First-principles data

barium pernitride (C2/c) by DFT (PBEsol) -> density of states within about 0.2 eV of the Fermi level 0.458 states/eV per atom